DFT results

A Sr-on-Ca antisite defect in orthorhombic Sr₂CaP₂ (Ibam, no. 72) (in the growth regime where the defect forms most readily) was studied in r²SCAN+rVV10 with HSE06 band edges, where its formation energy (charge +2, Fermi level at VBM) equals 0.80 eV, its formation energy (charge 0, Fermi level at VBM) equals 0.28 eV and its formation energy (charge -1, Fermi level at VBM) equals 2.34 eV.
Within r²SCAN with HSE06 band edges, a missing S atom in stannite CZGeS (I-42m, no. 121) (in the growth regime where the defect forms most readily) is found to have a formation energy (charge 0, Fermi level at VBM) of 1.75 eV, a formation energy (charge -1, Fermi level at VBM) of 3.78 eV, a formation energy (charge -2, Fermi level at VBM) of 5.14 eV and a formation energy (charge -3, Fermi level at VBM) of 7.24 eV.
Within r²SCAN with HSE06 band edges, a N-for-O substitution in cubic Ba₂YTaO₆ (barium yttrium tantalate) (Fm-3m, no. 225) (in the growth regime where the defect forms most readily) (remark: further charges may be stable; The perfect crystal gains by a distortion that a defect or a carrier set off in another calculation, so it is probably unstable at 0 K, and these numbers are for the undistorted form) is found to have a formation energy (charge +3, Fermi level at VBM) of -1.83 eV, a formation energy (charge +2, Fermi level at VBM) of -1.17 eV, a formation energy (charge +1, Fermi level at VBM) of 0.45 eV, a formation energy (charge 0, Fermi level at VBM) of 1.91 eV and a formation energy (charge -1, Fermi level at VBM) of 3.80 eV.
Within r²SCAN with HSE06 band edges, a missing Ta atom in tetragonal Sr₂RhTaO₆ (I4/m, no. 87) (in the growth regime where the defect forms most readily) (remark: further charges may be stable) is found to have a formation energy (charge -4, Fermi level at VBM) of 7.95 eV and a formation energy (charge -5, Fermi level at VBM) of 9.57 eV.
A C-for-O substitution in ε-bismuth sesquioxide (Pccn, no. 56) (crystallographic site 8e at (0.13, 0.06, 0.83), synthesis conditions most favoring the defect) was studied in r²SCAN with HSE06 band edges (remark: further charges may be stable), where its formation energy (charge +4, Fermi level at VBM) equals -4.69 eV, its formation energy (charge +3, Fermi level at VBM) equals -2.19 eV, its formation energy (charge +1, Fermi level at VBM) equals 2.55 eV, its formation energy (charge 0, Fermi level at VBM) equals 5.20 eV and its formation energy (charge -1, Fermi level at VBM) equals 7.48 eV.
Interstitial H in Sr2GaSiP (P21/m) (in the growth that favours it most) was studied in r²SCAN+rVV10 with HSE06 band edges, where its formation energy (charge +1, Fermi level at VBM) equals 0.67 eV and its formation energy (charge -1, Fermi level at VBM) equals 1.27 eV.
Within r²SCAN with HSE06 band edges, a Si-for-B substitution in orthorhombic HoMoB₄ (Pbam, no. 55) (Wyckoff position 4h (0.21, 0.81, 0.5), at the chemical potential limit most favourable to the defect) (remark: further charges may be stable) is found to have a formation energy (charge +1, Fermi level at VBM) of 0.69 eV and a formation energy (charge 0, Fermi level at VBM) of 1.19 eV.
A Se-for-P substitution in black zinc diphosphide (crystallographic site 4e at (0.38, 0.57, 0.72), synthesis conditions most favoring the defect) was studied in r²SCAN with HSE06 band edges, where its formation energy (charge +1, Fermi level at VBM) equals 0.91 eV, its formation energy (charge 0, Fermi level at VBM) equals 1.56 eV and its formation energy (charge -1, Fermi level at VBM) equals 2.60 eV.
Within r²SCAN+rVV10 with HSE06 band edges, a missing F atom in orthorhombic CH₁₀AlFN₂O₆P₂ (Cmcm, no. 63) (atomic chemical potentials pinned by the products of host decomposition) (remark: further charges may be stable) is found to have a formation energy (charge +1, Fermi level at VBM) of -1.79 eV, a formation energy (charge 0, Fermi level at VBM) of 3.53 eV and a formation energy (charge -1, Fermi level at VBM) of 9.49 eV.
The Au interstitial in α-quartz silicon(IV) oxide (P3₂21, no. 154) (in the growth regime where the defect forms most readily) was studied in r²SCAN with HSE06 band edges (remark: further charges may be stable), where its formation energy (charge +2, Fermi level at VBM) equals -0.48 eV, its formation energy (charge +1, Fermi level at VBM) equals 0.32 eV, its formation energy (charge 0, Fermi level at VBM) equals 5.29 eV and its formation energy (charge -1, Fermi level at VBM) equals 10.18 eV.
Within r²SCAN with HSE06 band edges, Si on Ga's site in Ag2InGaO4 (P-3m1) (in equilibrium with the phases into which the crystal would decompose) is found to have a formation energy (charge +1, Fermi level at VBM) of 0.75 eV and a formation energy (charge 0, Fermi level at VBM) of 2.46 eV.
A N-for-O substitution in monoclinic Pb₄O(BO₃)(PO₄) (P2₁/c, no. 14) (crystallographic site 4e at (0.21, 0.72, 0.16), synthesis conditions most favoring the defect) was studied in r²SCAN with HSE06 band edges (remark: further charges may be stable), where its formation energy (charge +3, Fermi level at VBM) equals 0.38 eV, its formation energy (charge +2, Fermi level at VBM) equals 1.69 eV, its formation energy (charge +1, Fermi level at VBM) equals 2.10 eV, its formation energy (charge 0, Fermi level at VBM) equals 3.13 eV and its formation energy (charge -1, Fermi level at VBM) equals 4.37 eV.
Within r²SCAN with HSE06 band edges, a Nb-for-Hf substitution in monoclinic Cu₂HfSe₃ (C2/m, no. 12) (in the growth regime where the defect forms most readily) is found to have a formation energy (charge +1, Fermi level at VBM) of 0.65 eV, a formation energy (charge 0, Fermi level at VBM) of 1.28 eV, a formation energy (charge -1, Fermi level at VBM) of 2.69 eV and a formation energy (charge -2, Fermi level at VBM) of 4.55 eV.
Within r²SCAN with HSE06 band edges, interstitial O in gamma-TeO2 (P212121) (in the growth that favours it most) is found to have a formation energy (charge +4, Fermi level at VBM) of -0.45 eV.
A Si-for-B substitution in tetragonal KBH₄ (potassium tetrahydridoborate) (P4₂/nmc, no. 137) (atomic chemical potentials pinned by the products of host decomposition) was studied in r²SCAN with HSE06 band edges, where its formation energy (charge +1, Fermi level at VBM) equals -2.15 eV, its formation energy (charge 0, Fermi level at VBM) equals 2.98 eV and its formation energy (charge -1, Fermi level at VBM) equals 8.51 eV.
Within r²SCAN with HSE06 band edges, an Al-for-Zn substitution in triclinic CuZn₃InS₅ (P1, no. 1) (1a position (0.0, 0.2, 0.4), optimal growth conditions for forming this defect) is found to have a formation energy (charge +1, Fermi level at VBM) of -1.00 eV, a formation energy (charge 0, Fermi level at VBM) of 1.15 eV and a formation energy (charge -1, Fermi level at VBM) of 3.55 eV.
A Cl-for-O substitution in rhombohedral BiZnO₃ (R3, no. 146) (9b site (0.01, 0.31, 0.88), in equilibrium with the compound's decomposition products) was studied in r²SCAN with HSE06 band edges (remark: further charges may be stable), where its formation energy (charge +1, Fermi level at VBM) equals 1.60 eV and its formation energy (charge -1, Fermi level at VBM) equals 3.53 eV.
Within r²SCAN with HSE06 band edges, a Zn-on-Cd antisite defect in orthorhombic Cd₃ZnO₄ (Pmn2₁, no. 31) (4b lattice site, (x, y, z) = (0.25, 0.33, 0.5), growth limit where this defect forms most easily) (remark: Its formation energy is below zero at every Fermi level, so either the crystal takes up this defect in bulk, or a competing phase that would limit it isn't listed) is found to have a formation energy (charge 0, Fermi level at VBM) of -0.13 eV.
A S-for-F substitution in matlockite-type strontium chloride fluoride (P4/nmm, no. 129) (in the growth regime where the defect forms most readily) was studied in r²SCAN with HSE06 band edges, where its formation energy (charge +3, Fermi level at VBM) equals -1.37 eV, its formation energy (charge +2, Fermi level at VBM) equals -0.76 eV, its formation energy (charge 0, Fermi level at VBM) equals 2.99 eV and its formation energy (charge -1, Fermi level at VBM) equals 6.26 eV.
An As-for-Se substitution in tetragonal Ga₂SbSe₄ (P4/nnc, no. 126) (in the growth regime where the defect forms most readily) was studied in r²SCAN+rVV10 with HSE06 band edges, where its formation energy (charge -1, Fermi level at VBM) equals 1.61 eV.
The Co self-interstitial in orthorhombic MgCoBO₄ (Pnma, no. 62) (in the growth regime where the defect forms most readily) was studied in r²SCAN with HSE06 band edges, where its formation energy (charge +2, Fermi level at VBM) equals -0.08 eV, its formation energy (charge +1, Fermi level at VBM) equals 2.34 eV, its formation energy (charge 0, Fermi level at VBM) equals 5.14 eV and its formation energy (charge -1, Fermi level at VBM) equals 9.30 eV.
Within r²SCAN with HSE06 band edges, a N-for-O substitution in cuspidine (Ca₄Si₂O₇F₂) (crystallographic site 4e at (0.44, 0.23, 0.62), synthesis conditions most favoring the defect) (remark: further charges may be stable) is found to have a formation energy (charge 0, Fermi level at VBM) of 2.02 eV and a formation energy (charge -1, Fermi level at VBM) of 4.60 eV.
Ga on Na's site in Na2Ga2GeO6 (C2/m) (in the growth that favours it most) was studied in r²SCAN with HSE06 band edges (remark: further charges may be stable), where its formation energy (charge +2, Fermi level at VBM) equals -3.93 eV and its formation energy (charge 0, Fermi level at VBM) equals 2.83 eV.
Within r²SCAN with HSE06 band edges, an Y-for-Th substitution in tetragonal ThOSe (thorium oxide selenide) (P4/nmm, no. 129) (in the growth regime where the defect forms most readily) is found to have a formation energy (charge 0, Fermi level at VBM) of 0.73 eV and a formation energy (charge -1, Fermi level at VBM) of 0.74 eV.
A F-for-O substitution in orthorhombic TiGeO₄ (Cmmm, no. 65) (Wyckoff position 4h (0.2, 0, 0.5), at the chemical potential limit most favourable to the defect) was studied in r²SCAN with HSE06 band edges (remark: further charges may be stable), where its formation energy (charge +1, Fermi level at VBM) equals -2.40 eV.
Within r²SCAN+rVV10 with HSE06 band edges, a missing Zn atom in monoclinic HgZn₂Se₃ (Cc, no. 9) (4a position (0.0, 0.25, 0.51), optimal growth conditions for forming this defect) is found to have a formation energy (charge +2, Fermi level at VBM) of 1.51 eV, a formation energy (charge +1, Fermi level at VBM) of 2.49 eV, a formation energy (charge 0, Fermi level at VBM) of 1.76 eV and a formation energy (charge -2, Fermi level at VBM) of 2.56 eV.
Within r²SCAN+rVV10 with HSE06 band edges, Te on Bi's site in BiScTe3 (R3m) (in the growth that favours it most) (remark: further charges may be stable) is found to have a formation energy (charge +1, Fermi level at VBM) of 0.45 eV, a formation energy (charge 0, Fermi level at VBM) of 0.83 eV, a formation energy (charge -1, Fermi level at VBM) of 1.40 eV, a formation energy (charge -2, Fermi level at VBM) of 2.05 eV and a formation energy (charge -3, Fermi level at VBM) of 2.61 eV.
A F-for-O substitution in alpha-lanthanum metaborate (8f site at (0.2, 0.42, 0.5), most favorable growth conditions for the defect) was studied in r²SCAN with HSE06 band edges, where its formation energy (charge +1, Fermi level at VBM) equals -3.01 eV, its formation energy (charge 0, Fermi level at VBM) equals 2.47 eV and its formation energy (charge -1, Fermi level at VBM) equals 7.01 eV.
A F-on-O antisite defect in orthorhombic PtOF₂ (Pca2₁, no. 29) (atomic chemical potentials pinned by the products of host decomposition) was studied in r²SCAN+rVV10 with HSE06 band edges, where its formation energy (charge 0, Fermi level at VBM) equals 1.20 eV and its formation energy (charge -1, Fermi level at VBM) equals 3.53 eV.
A N-for-O substitution in tetragonal Ba₂HfO₄ (I4/mmm, no. 139) (4c site at fractional coordinates (0, 0.5, 0), growth optimized for forming this defect) was studied in r²SCAN with HSE06 band edges, where its formation energy (charge 0, Fermi level at VBM) equals 1.64 eV and its formation energy (charge -1, Fermi level at VBM) equals 3.60 eV.
Within r²SCAN with HSE06 band edges, the N self-interstitial in monoclinic Y₂(CN₂)₃ (yttrium cyanamide) (C2/m, no. 12) (atomic chemical potentials pinned by the products of host decomposition) (remark: further charges may be stable) is found to have a formation energy (charge -3, Fermi level at VBM) of 12.01 eV.
A C-for-O substitution in orthorhombic BaTi₄O₉ (BT4) (Pmmn, no. 59) (2b lattice site, (x, y, z) = (0.25, 0.75, 0.16), growth limit where this defect forms most easily) was studied in r²SCAN with HSE06 band edges (remark: further charges may be stable), where its formation energy (charge -2, Fermi level at VBM) equals 10.56 eV.